{"formula": "Na3CrSiCO7", "sg": "P21/m", "xc": "HISS", "unit cell volume (26 atoms) [Å³]": 296.0, "volume per atom [Å³]": 11.39}